We ran HSE06 + SOC on electrons in Ag6TaVS8 (space group P-4m2) and found that its max. power factor/τ (T = 300 K) is 8.6 ×10¹⁰ W/(m K² s), its max. power factor/τ (T = 600 K) is 8.2 ×10¹⁰ W/(m K² s) and its max. power factor/τ (T = 900 K) is 6.7 ×10¹⁰ W/(m K² s).
When conduction-band electrons in vanadia (V2O5) (space group #12) is calculated with r²SCAN + SOC, the max. power factor/τ (T = 300 K) is 7.9 ×10¹⁰ W/(m K² s), the max. power factor/τ (T = 600 K) is 16 ×10¹⁰ W/(m K² s) and the max. power factor/τ (T = 900 K) is 19 ×10¹⁰ W/(m K² s).
We ran r²SCAN + SOC on p-type conduction in palladium(II) selenide (PdSe) (space group #84) (remark: The undoped crystal's own electrons and holes change the coefficient by 10 μV/K or more up to 10²⁰ per cm³ at 300 K, up to 10²¹ at 600 K and up to 10²¹ at 900 K, and the second set's often at heavier doping and lower temperature too. Those values, of which some even have their sign reversed, hang on the overlap, and on giving electrons and holes the same relaxation time. r2SCAN can close a real gap. HSE06 gives these bands a gap of 0.29 eV) and found that its max. power factor/τ (T = 300 K) is 10 ×10¹⁰ W/(m K² s), its max. power factor/τ (T = 600 K) is 17 ×10¹⁰ W/(m K² s) and its max. power factor/τ (T = 900 K) is 12 ×10¹⁰ W/(m K² s).
We ran r²SCAN + SOC on holes in KCdCl3 (space group Pnma) and found that its max. power factor/τ (T = 300 K) is 17 ×10¹⁰ W/(m K² s), its max. power factor/τ (T = 600 K) is 23 ×10¹⁰ W/(m K² s) and its max. power factor/τ (T = 900 K) is 24 ×10¹⁰ W/(m K² s).